r2SCAN+U run on monoclinic Na₂SrMnV₂O₈ (No. 14) finished: energy above hull = 0.0 meV/atom, density = 3.78 g/cm³
DFT (r2SCAN) run on orthorhombic Na₂Pd₃O₄ (No. 71), 300 K finished: frequency below which heat is carried in 100 nm grains (50%) = 111 cm-1, frequency below which heat is carried in 100 nm grains (90%) = 203 cm-1
PET-OMAD-S (machine-learned potential) run on MgAl2Se4 (P-42m) finished: formation energy = -0.93 eV/atom
DFT (r2SCAN) run on monoclinic CuPtSe₄ (No. 10) finished: interband ε2 (0.5 eV) = 37, interband ε2 (0.75 eV) = 12, interband ε2 (1 eV) = 18, interband ε2 (1.25 eV) = 21, interband ε2 (1.5 eV) = 19, interband ε2 (2 eV) = 17